RbAgS (P-6m2) was studied in DFT-r2SCAN, where its cell volume equals 81.36 Å³ and its number of atoms in the cell equals 3.

GeIrNiSi (Pm) was studied in DFT-PBEsol, where its cell volume V (8 atoms) equals 110.9 Å³.

Co$_{9}$Ga$_{8}$In$_{2}$ (P4/mmm) was studied in DFT-r2SCAN, where its unit cell volume equals 240.5 Å³, its number of atoms in the cell equals 19 and its volume per atom equals 12.66 Å³.

F$_{7}$GaRbSc (Amm2) was studied in DFT-r2SCAN, where its cell volume (Z = 2) equals 269.4 Å³ and its volume per atom equals 13.47 Å³.